Calculated properties

[r2SCAN+rVV10] RuO4 (P-43n): total magnetic moment = 0.00 μB/formula unit
[PBE+U] Mn2OF5 (Pc) (remark: another spin order may be lower): total magnetic moment = 7.00 μB/formula unit
[r²SCAN] Sc5PS4 (#71): total magnetic moment = 0.00 μB/formula unit
[r²SCAN] Ca3Fe4P4 (#217): total magnetic moment = 0.00 μB/formula unit
[r2SCAN+rVV10] NaRhF6 (#148) (remark: other calculations of this phase find no net moment): total magnetic moment = 2.0 μB/formula unit
[r2SCAN+rVV10] NaLiZnTe2 (#119): total magnetic moment = 0.00 μB/formula unit
[r²SCAN] YMnFeSi2 (#119) (remark: other calculations of this phase find no net moment): total magnetic moment = 2.87 μB/formula unit
[r²SCAN] BaAu2O4 (#88): total magnetic moment = 0.00 μB/formula unit
[r2SCAN+rVV10] cubic CaAuBi: total magnetic moment = 0.00 μB/formula unit
[r²SCAN] LaIr4PbB4 (#22): total magnetic moment = 0.00 μB/formula unit
[r2SCAN+U] RbMnCrF6 (F-43m): total magnetic moment = 8.00 μB/formula unit
[r²SCAN] LuYO2F2 (#160): total magnetic moment = 0.00 μB/formula unit